Simulation summary

formula & space group & case & method & remark & result \\
\hline
Ba1 Bi2 O6 & P$\bar{3}$1m & - & MACE-MPA-0 (machine-learned potential) & - & softest optical mode frequency at q = 0 (negative if unstable) 72.96 cm^-1 \\
Cl1 I1 Se1 & P1 & - & HSE06 & - & calculated band-gap energy 1.74 eV \\
B36 C1 Ca3 Si9 & R3m & - & r2SCAN & without LO-TO splitting & highest-frequency Γ mode without LO–TO splitting 1060 cm^-1 \\
Ir1 Mg2 Rh1 Sn4 & Amm2 & - & r2SCAN & - & Rh-4d N(E$_{F}$) per eV per Rh atom 0.32; Ir-5d N(E$_{F}$) per eV per Ir atom 0.35; Sn-5s N(E$_{F}$) per eV per Sn atom 0.042; Sn-5p N(E$_{F}$) per eV per Sn atom 0.27 \\
Sc6Ni2Al & Immm & - & r2SCAN & - & absorptive part of the interband relative permittivity at 3 eV 12; absorptive part of the interband relative permittivity at 5 eV 5.6 \\
Ca1 Pd6 Sb4 & P$\bar{6}$m2 & - & r2SCAN & - & absorptive part of the interband relative permittivity at 0.5 eV 87; absorptive part of the interband relative permittivity at 0.75 eV 64; absorptive part of the interband relative permittivity at 1 eV 34; absorptive part of the interband relative permittivity at 1.25 eV 27; absorptive part of the interband relative permittivity at 1.5 eV 18; absorptive part of the interband relative permittivity at 2 eV 12 \\
Ca1 Mg2 S3 & P$\bar{3}$m1 & at 300 K & r2SCAN & - & size of cubic forces relative to harmonic forces in per cent for classical thermal motion 18; % of heat-carrying phonon scattering from 4ph processes 18; tunnelling contribution as a percentage of thermal conductivity 4 \\
Cu1 Mg4 O5 & C2/m & at 300 K & r2SCAN & - & size of cubic forces relative to harmonic forces in per cent for classical thermal motion 14; % of heat-carrying phonon scattering from 4ph processes 9; tunnelling contribution as a percentage of thermal conductivity 4 \\
Dy1 Na1 Se2 & R$\bar{3}$m & p-type transport & HSE06 & - & maximum power factor divided by relaxation time at 300 K 15 ×10¹⁰ W/(m K² s); maximum power factor divided by relaxation time at 600 K 38 ×10¹⁰ W/(m K² s); maximum power factor divided by relaxation time at 900 K 61 ×10¹⁰ W/(m K² s) \\
I-42d ZnSnP2(110) on I-4 BAsO4(100) & - & - & r2SCAN+rVV10 with HSE06 band edges & - & ΔE$_{v}$ (ZnSnP$_{2}$ relative to BAsO$_{4}$) 4.96 eV; ΔE$_{c}$ (ZnSnP$_{2}$ relative to BAsO$_{4}$) -0.0678 eV \\
Al1 Cr1 Li2 O4 & P2/m & - & r2SCAN+U & - & elastic constant C$_{11}$ 405 GPa; elastic constant C$_{12}$ 91.0 GPa; elastic constant C$_{13}$ 40.8 GPa; elastic constant C$_{22}$ 371 GPa; elastic constant C$_{23}$ 44.9 GPa; elastic constant C$_{33}$ 246 GPa \\
LaCr2SiGeC & P4mm & - & PBEsol+DMFT & - & max. long-lived d moment (PM state) 1.008 Bohr magnetons; maximum equal-time d-shell moment 2.167 Bohr magnetons; ratio of the quasiparticle effective mass to the band mass 2.041 \\